DFT results

Formula, Space group, Method, Remark, Result
RbCdInSb2, I-4m2, HSEsol, -, magnetic moment 0.00 μB per formula unit
KCu4Cl5, I-4, r2SCAN, -, magnetic moment 0.00 μB/formula unit
Zn8(SeO5)(SeO4)7, P1, HSE06, -, magnetic moment 0.00 μB per formula unit
Rb2RuI6, Fm-3m, SCAN+rVV10, another spin order may be lower, total magnetic moment per formula unit 2.00 μB
SrPd6Sn4, P-6m2, PBEsol, -, net magnetic moment per f.u. 0.00 μB
Sc6GaBi, P4/mmm, r2SCAN+rVV10, -, magnetic moment 5.34 μB per formula unit
HfMoVS6, P312, sX-LDA, another spin order may be lower, total spin moment 3.00 μB per formula unit
CsCl2F, P4/mmm, r2SCAN+rVV10, -, total spin moment per formula unit 0.00 μB
cobaltkieserite (CoSO4·H2O), -, PBE, -, magnetic moment per formula unit 0.00 μB
Ca2MnPt3Ge4, P-4m2, r2SCAN, -, net magnetic moment 3.40 μB per formula unit
Fe2Co4GaSi, I4_1/amd, r2SCAN, -, total magnetic moment 11.00 μB per formula unit
Co2Ni3, I4/mmm, PBEsol, -, magnetic moment per formula unit 5.2 μB
PbVO3, P4mm, HSE06, -, magnetic moment 0.00 μB per formula unit
Ca24HgSn3O32, Pm-3m, r2SCANh, the magnetic order is undecided, total magnetization 2.00 μB per formula unit
CaF2, P-62m, r2SCAN+rVV10, -, total spin moment 0.00 μB/formula unit
Ta4HgSe2, I4/mmm, r2SCAN+rVV10, -, total spin moment 0.00 μB/formula unit
Pt5Ni4, I4/mmm, PBEsol, -, total spin moment 4.23 μB per formula unit
Fe3GaZn2, P6/mmm, PBEsol, not the ground state, total spin moment 0.00 μB/formula unit
LiHgTe2, R-3m, r2SCAN+rVV10, -, net magnetic moment 0.00 μB/formula unit
ScAg3In2, P6_3/mmc, r2SCAN, -, total magnetic moment per formula unit 0.00 μB
Y6MgRh2, Immm, r2SCAN, -, total magnetic moment 0.00 μB/formula unit
RuSiO5, P2_1, r2SCAN+rVV10, -, magnetic moment 0.00 μB/formula unit
Cd2Sb2O7, Fd-3m, r2SCAN+rVV10, -, total spin moment 0.00 μB per formula unit
RbRu2O5F, Cm, r2SCAN+rVV10, -, magnetic moment 0.00 μB/formula unit